First-principles data

TASK gives tetragonal Ga₂GeSe (space group No. 122) an orientationally averaged effective hole mass (harmonic average) of 0.229 m0.

r2SCAN predicts that rhombohedral CrCoO₃ (space group No. 161) has a magnetization M of 0.60 μB/atom.

SOGGA gives In3AlP3As (space group R3m) a calculated minimum direct energy gap of 0.613 eV.

r2SCAN predicts that rhombohedral Hf₃PdS₆ (space group No. 148) has an absorptive part of the interband relative permittivity at 0.5 eV of 14, an absorptive part of the interband relative permittivity at 0.75 eV of 11, an absorptive part of the interband relative permittivity at 1 eV of 9.9, an absorptive part of the interband relative permittivity at 1.25 eV of 10, an absorptive part of the interband relative permittivity at 1.5 eV of 12 and an absorptive part of the interband relative permittivity at 2 eV of 7.2.

r2SCAN predicts that monoclinic PdLiF₅ (space group No. 15) has a formation energy from the elements of -1.92 eV/atom.

r2SCAN gives monoclinic RuCaSr₂O₆ (space group No. 14) a density ρ of 5.03 g/cm3.

harmonic phonons in HSE06 (as a correction to r2SCAN's) predicts that cubic RaF₂ (space group No. 225) has a HSE06 mean phonon frequency ⟨ω⟩ of 159 1/cm, an E_ZPE from HSE06 phonons of 29.5 meV atom⁻¹, an ω_min of primitive-cell-doubling phonons (HSE06, negative if imaginary) of 50.6 1/cm and an upper limit of the phonon spectrum calculated with HSE06 of 306 1/cm.

r2SCAN predicts that ScFeB4 (space group Pbam) has a DOS at the Fermi level of 0.25 per eV per atom.

PBEsol+SOC gives monoclinic Sn₂Cu₂Sr (space group No. 12) a superconducting Tc for a Coulomb pseudopotential of 0.10 of 0.23 K and a superconducting Tc for a Coulomb pseudopotential of 0.16 of 0.00 K.

HSE06 gives monoclinic RhInF₆ (space group No. 12) a calculated Eg of 4.01 eV.

r2SCAN+U gives monoclinic Mn₂LiNa₃O₆ (space group No. 12) an electron band mass of 3.30 m0.

HSE06+SOC gives holes in monoclinic NbCuO₃ (space group No. 12) (remark: The holes are so heavy that they may hop rather than move in bands, which the calculation assumes) a thermopower at 300 K for a doping level of 1e+18 cm⁻³ of 787 μV/K, a thermopower at 300 K for a doping level of 1e+19 cm⁻³ of 588 μV/K, a thermopower at 300 K for a doping level of 1e+20 cm⁻³ of 390 μV/K and a thermopower at 300 K for a doping level of 1e+21 cm⁻³ of 188 μV/K.

r2SCAN gives orthorhombic PtMg₂Ca (space group No. 62) a bulk elastic modulus of 60 GPa.

PBEsol predicts that tetragonal Au₃Ni (space group No. 123) (remark: without LO-TO splitting) has an ω_max(Γ) of 218 1/cm.

r2SCAN+SOC gives orthorhombic Fe₁₅Ge (space group No. 65) a spin magnetisation of 2.40 T.

r2SCAN predicts that LiMg2Al2PTe4 (space group P21/c) has a formation energy from the elements of -0.83 eV/atom.

r2SCAN gives BaCo2In9 (space group P6/mmm) a zz component of the Ba electric-field-gradient tensor in its principal axis system of -0.78 ×10²¹ V/m², an EFG asymmetry parameter η at the Ba site of 0.00, a magnitude of the Ba quadrupole coupling constant of 4.42 MHz, a highest ν_NQR(Ba) of 2.21 MHz, a zz component of the Co electric-field-gradient tensor in its principal axis system of -1.63 ×10²¹ V/m² and an EFG asymmetry parameter η at the Co site of 0.00.

r2SCAN gives the (110) face of cubic Pt₃Mg₂B (space group No. 212) a surface energy γ of 1.11 J m⁻².

HSE06 gives cubic Pa₂CsO₆ (space group No. 227) a magnitude of the largest O magnetic moment within atomic spheres of 0.16 Bohr magnetons.

r2SCAN gives ZrBi (space group P213) (remark: metallic, and in good metals electrons carry most of the heat) a Pugh's ductility index (B/G) of 1.99, a longitudinal sound velocity of 4.00 km/s, a speed of sound (transverse waves) of 2.19 km/s, an average sound velocity of 2.44 km/s, a Debye temperature TD of 250 K and a minimum lattice thermal conductivity κ_min of 0.55 W/(m K).

r2SCAN predicts that MgMnPt2 (space group Cmmm) has a plasma frequency of 5.55 eV, an rms band velocity at the Fermi level of 8.31 ×10⁵ m/s, a resistivity–mean free path product (ρλ) of 13.9 ×10⁻¹⁶ Ω m², a minimum plasma frequency of 4.75 eV, a maximum Drude plasma frequency of 6.57 eV and a ρλ product along the best axis of 10.2 ×10⁻¹⁶ Ω m².

r2SCAN+rVV10 predicts that orthorhombic Pb₂Pt₃Te₂ (space group No. 59) has a formation energy from the elements of -0.31 eV/atom.

r2SCAN gives melilite-type Be₂Sm₂GeO₇ a per-axis rms displacement of Sm atoms from equilibrium at 298 K of 0.063 angstrom, a per-axis rms displacement of Be atoms from equilibrium at 298 K of 0.071 angstrom, a per-axis rms displacement of Ge atoms from equilibrium at 298 K of 0.056 angstrom and a per-axis rms displacement of O atoms from equilibrium at 298 K of 0.074 angstrom.

r2SCAN+D3(BJ)-ATM predicts that BaAl2O4 (space group I41/a) has a lowest zone-center optical phonon frequency (negative if imaginary) of -100.8 1/cm, an average electronic part of the relative permittivity of 3.543, a polarization-averaged long-wavelength refractive index of 1.882 and a birefringence n∥ − n⊥ relative to the optic axis of -0.031. When BaAl2O4 (P63) is measured, the refractive index is 1.683 (at 589 nm).